| Crystal | Space group | Theory | Bulk modulus [GPa] |
|---|---|---|---|
| tetragonal Ni2GaAl3O8 | P4_122, tetragonal | DFT (r2SCAN) | 225 |
| In2PSb | R3m | DFT-PBEsol | 51 |
| trigonal MgZnAsI | P-3m1, trigonal | DFT (r2SCAN) | 23 |
| hexagonal SrPdSb | P6_3/mmc, hexagonal | DFT-PBEsol | 61 |
| triclinic Er(IO3)3·2H2O | P-1, triclinic | r2SCAN+rVV10 | 41 |
| tetragonal V2CrGe | P4_2/mmc, tetragonal | DFT (r2SCAN) | 159 |
| MgHf2 | I4/mmm | DFT (r2SCAN) | 72 |
| Pt4Cu3Sb | I4/mmm | DFT (r2SCAN) | 203 |